Task: estimate the HSE06+D3 result for ordered BCl0.5Br2.5 (Pm).
Answer: calculated band gap 5.07 eV

Q: What does r²SCAN with spin–orbit coupling give for conduction electrons in Sn2ZnMgAs4 (I-4) (remark: The undoped crystal's own electrons and holes change the coefficient by 10 μV/K or more up to 10¹⁸ per cm³ at 900 K, and the second set's often at heavier doping and lower temperature too. Those values hang on the gap, and on giving electrons and holes the same relaxation time. r2SCAN usually makes a gap too narrow. HSE06 gives these bands a gap of 0.93 eV)?
A: The Seebeck coefficient at 300 K (doping 1e+18 per cm³) is -148 μV/K, the Seebeck coefficient at 300 K (doping 1e+19 per cm³) is -48 μV/K and the Seebeck coefficient at 300 K (doping 1e+20 per cm³) is -52 μV/K.

Task: estimate the Kwant, on bands from HSE06 with spin-orbit coupling result for ZnInAsSe (Pmn21) (plane: (1 0 0), donors: 5, acceptors: 5, bias: 0.3, permittivity: 19.1) (remark: with a chosen permittivity of 19.1).
Answer: tunnelling current at a reverse bias of 0.3 V 5.22 log₁₀ of A/cm², tunnelling resistance at zero bias -5.1 log₁₀ of Ω cm² and peak forward tunnelling current 3.5 log₁₀ of A/cm²

Task: estimate the DFT-r2SCAN result for SrBa4Sb3O12 (Im-3m).
Answer: elastic constant (C11) 248 GPa, elastic constant (C12) 66.8 GPa and elastic constant (C44) 63.5 GPa

Q: What does DFT-r2SCAN give for ZrBaO3 (I4/mcm) (biaxially strained by +3% in the (001) plane, cell otherwise fixed)?
A: The lowest optical phonon at the zone centre (negative if imaginary) is 32.81 cm⁻¹, the mean electronic relative permittivity is 4.483, the long-wavelength refractive index (mean over directions) is 2.117 and the birefringence (extraordinary less ordinary index) is 0.009.
In experiments on unstrained ZrBaO3 (Pm-3m), the electronic permittivity is 4.

Task: estimate the PET-OMat-S (machine-learned potential) result for Li2NaAs (Fm-3m).
Answer: lowest optical phonon at the zone centre (negative if imaginary) 145.8 cm⁻¹

Q: What does r²SCAN+rVV10 with HSE06 band edges give for the La_Hg defect in ordered Hg0.25Cd0.75Se (P-43m) (remark: further charges may be stable)?
A: The transition level above valence band (+1/0) is 1.06 eV and the transition level below conduction band (+1/0) is 0.01 eV.

Q: What does DFT-HSE06 give for NbSrO3 (R-3c) (remark: doubtful: it includes the strain energy of another functional's geometry)?
A: The formation energy is -2.88 eV per atom.

Task: estimate the r²SCAN+U result for Zn2CrSbO6 (P21/m).
Answer: elastic constant (C46) -1.7 GPa

Task: estimate the DFT-HSE06 result for hole transport in SnTb2S5 (Pbam).
Answer: highest power factor over relaxation time (300 K) 7.5 ×10¹⁰ W/(m K² s), highest power factor over relaxation time (600 K) 18 ×10¹⁰ W/(m K² s) and highest power factor over relaxation time (900 K) 24 ×10¹⁰ W/(m K² s)

Task: estimate the r²SCAN+rVV10 result for a (12-32)-oriented surface of IrBa4O6 (R-3c).
Answer: surface energy 1.02 J/m²

Task: estimate the DFT-PBEsol result for PbAg2BaSi (I4mm).
Answer: volume 24.3 Å³ per atom